DFT results

O$_{8}$SrTe$_{3}$ (space group C2/c) by Boltzmann equation in r2SCAN → off-diagonal share of the lattice thermal conductivity at 300 K from r2SCAN Boltzmann transport 6.75 %, highest-to-lowest directional ratio of lattice thermal conductivity κ$_{l}$ at 300 K obtained by solving the BTE with r2SCAN force constants 2.08, smallest eigenvalue of the κ$_{L}$ tensor at 300 K (r2SCAN-BTE) 3.13 W m-1 K-1, r2SCAN BTE mode-averaged phonon linewidth normalized by frequency at 300 K 1.52 %, r2SCAN direction-averaged lattice thermal conductivity κ$_{L}$ at 300 K 4.44 W m-1 K-1
Al$_{2}$B$_{2}$O$_{7}$Sn (space group R32) by r2SCAN meta-GGA → density 3.05 g/cm3
Cs2MoCl6 (space group Fm-3m) by r2SCAN+U+rVV10 → zz component of the Cs electric-field-gradient tensor in its principal axis system 1.21 ×10²¹ V/m², Cs quadrupolar asymmetry parameter η$_{Q}$ 0.00, size of the Cs NMR quadrupolar coupling C$_{Q}$ 0.101 MHz, highest zero-field quadrupole resonance frequency of the Cs nuclei 0.022 MHz, zz component of the Mo electric-field-gradient tensor in its principal axis system 15.7 ×10²¹ V/m², Mo quadrupolar asymmetry parameter η$_{Q}$ 0.00
MgSO$_{4}$·5H$_{2}$O (space group P$\bar{1}$) by r2SCAN+rVV10 → maximum phonon frequency 3672 1/cm, frequency of the uppermost LO branch as q → 0 3672 1/cm, average phonon frequency ⟨ω⟩ 1044 1/cm, Debye characteristic temperature from the first moment of the phonon spectrum 2002 K, widest gap in the phonon density of states 1597 1/cm, ZPVE 194.1 meV atom⁻¹
B$_{2}$IrMn$_{2}$ (space group Cmmm) by HSE06 hybrid DFT → min. optical phonon freq. at Γ (imag. as negative) 167.5 1/cm
Ag$_{3}$Ru deposited on ZrO$_{2}$ by r2SCAN with HSE06 band edges (remark: a learned potential made the glass; doubtful) → p-type SBH 3.736 eV
Ni5Al2Si (space group Pbam) by r2SCAN meta-GGA → C$_{44}$ 90.9 GPa, C$_{55}$ 84.0 GPa, C$_{66}$ 28.2 GPa
Co$_{4}$LaSi (space group Cmmm) by DFT-LDA → magnetic moment per atom 0.4 μ_B/atom